First-principles data

- Ga$_{3}$Sc$_{10}$Sb$_{3}$ (space group P-62m): r2SCAN cell volume V (Z = 1) 350.4 Å³
- InAgSr$_{6}$ (space group Fmmm): PBEsol (remark: doubtful: it relaxed to a cell whose proportions differ from the given one's by over 8%) unit cell volume 1314 Å³, number of formula units Z 4
- NiPtIr$_{2}$Si$_{4}$ (space group Pm): PBE cell volume V 113.9 Å³, number of atoms in the cell 8
- LiCs$_{2}$SbCl$_{6}$ (space group Fm-3m): r2SCAN volume of the conventional unit cell 1161 Å³, number of formula units Z 4
- HfCrN (space group Cmmm): PBE unit-cell volume (Z = 4) 150.1 Å³
- InTi$_{3}$H (space group R-3m): r2SCAN unit cell volume (hexagonal axes) 652.0 Å³, number of formula units Z 9
- Ga$_{8}$CoLi$_{2}$ (space group P4/mmm): r2SCAN conventional cell volume 171.3 Å³, number of formula units Z 1
- tetragonal BiOBr (space group P4/nmm): MACE-MPA-0+D3(BJ) (machine-learned potential) volume of the conventional unit cell 123.8 Å³, number of atoms in the cell 6, volume per atom 20.64 Å³
- In$_{5}$ScSb$_{2}$Te$_{4}$ (space group P1): PBEsol unit cell volume 341.8 Å³, number of formula units Z 1, volume per atom 28.49 Å³
- CuFe$_{3}$P$_{4}$O$_{16}$ (space group Pm): r2SCAN+U conventional cell volume (24 atoms) 269.8 Å³
- Pt$_{6}$NiCu (space group I4/mmm): PBEsol cell volume V 223.9 Å³, number of formula units Z 2, volume per atom 13.99 Å³
- Sn$_{2}$LaKO$_{6}$ (space group P4/mmm): PET-OMAD-S (machine-learned potential) unit cell volume (Z = 1) 135.1 Å³, volume per atom 13.51 Å³
- Pb4PtS4Se (space group R-3m): MACE-MPA-0 (machine-learned potential) unit cell volume (hexagonal axes, Z = 3) 744.2 Å³
- Sc10Mn3Co8Ga3 (space group R-3m): r2SCAN conventional cell volume (hexagonal axes, Z = 3) 1117 Å³, volume per atom 15.51 Å³
- AuAgPd$_{4}$ (space group P2/c): r2SCAN cell volume (Z = 2) 189.2 Å³
- Ti$_{2}$Zr$_{3}$HfN$_{6}$ (space group Amm2): PBEsol volume of the unit cell (24 atoms) 266.0 Å³
- C2H5O6P (space group P21/c): r2SCAN+rVV10 volume of the unit cell 528.6 Å³, number of formula units Z 4, volume per atom 9.440 Å³
- PbTi2SnSe6 (space group P4/mmm): PBE unit cell volume (Z = 1) 251.9 Å³
- Sc$_{6}$SnTe$_{10}$ (space group R-3m): r2SCAN+D3(BJ) volume of the unit cell (hexagonal axes, Z = 3) 1537 Å³
- Ga$_{5}$PtRh$_{4}$ (space group P4/mmm): PET-OMat-S (machine-learned potential) volume of the conventional unit cell 143.1 Å³, number of atoms in the cell 10, volume per atom 14.31 Å³
- Sn4SSeTe2 (space group No. 166): vdW-DF2 unit-cell volume (hexagonal axes) 794.0 Å³, number of formula units Z 3
- Cd$_{4}$SeTe$_{3}$ (space group Cm): PET-OMat-S+D3(BJ) (machine-learned potential) unit cell volume (16 atoms) 530.3 Å³
- CrCaAs$_{2}$O$_{7}$ (space group P2$_{1}$/c): r2SCAN+U cell volume (44 atoms) 591.4 Å³
- IrLaSr (space group P2$_{1}$/m): r2SCAN volume of the conventional unit cell 192.9 Å³, number of formula units Z 2, volume per atom 32.15 Å³